Computed values

Q: What does PET-OMAD-S (machine-learned potential) give for HfZrO4 (I4_1/a)?
A: The αV/3 (300 K) is 11.37 ×10⁻⁶ K⁻¹, the macroscopic Grüneisen parameter at 300 K is 2.083, the Cp at 300 K is 117.12 J/(mol K) and the entropy at 298.15 K is 120.12 J/(mol K).

Task: estimate the DFT (r2SCAN) result for Ca8Rh2Au3 (Cmmm).
Answer: energy above the convex hull 65 meV atom⁻¹, cohesive energy (E_coh) 3.43 eV atom⁻¹, N(EF) 0.36 per eV per atom, γ_band 11.2 mJ/(mol K²), ρ_calc 5.34 g/cm^3 and SOC-corrected formation energy -0.531 eV atom⁻¹

Q: What does PBEsol+DMFT give for Ta2CrTiMn2 (C2/m)?
A: The Sommerfeld coefficient γ is 33.528 mJ/(mol K²).

Q: What does r²SCAN+rVV10 give for BaGa (R-3m)?
A: The energy above the convex hull is 18 meV atom⁻¹, the cohesive energy (E_coh) is 3.11 eV atom⁻¹, the N(EF) is 0.31 per eV per atom, the γ_band is 1.44 mJ/(mol K²) and the ρ_calc is 4.46 g/cm^3.

Task: estimate the PBEsol+DMFT result for Hf8Cr (I4/mmm).
Answer: Sommerfeld coefficient γ 39.249 mJ/(mol K²)

Q: What does DFT (r2SCAN) give for SrYAu2Ga2 (P-3m1)?
A: The energy above the convex hull is 0.0 meV atom⁻¹, the cohesive energy (E_coh) is 3.90 eV atom⁻¹, the N(EF) is 0.47 per eV per atom, the γ_band is 6.66 mJ/(mol K²), the ρ_calc is 8.57 g/cm^3 and the SOC-corrected formation energy is -0.849 eV atom⁻¹.

Q: What does DFT (r2SCAN) give for Y4CoIr (C2/c)?
A: The energy above the convex hull is 63 meV atom⁻¹, the cohesive energy (E_coh) is 5.10 eV atom⁻¹, the N(EF) is 0.55 per eV per atom, the γ_band is 7.80 mJ/(mol K²), the ρ_calc is 6.75 g/cm^3 and the SOC-corrected formation energy is -0.369 eV atom⁻¹.

Task: estimate the r²SCAN+rVV10 result for GeTe2F12 (Pnnm).
Answer: Cv(50 K) 78 J/(mol K), Cv(100 K) 159 J/(mol K), Cv(200 K) 256 J/(mol K), Cv(298 K) 304 J/(mol K), Cv(600 K) 352 J/(mol K) and Cv(1000 K) 366 J/(mol K)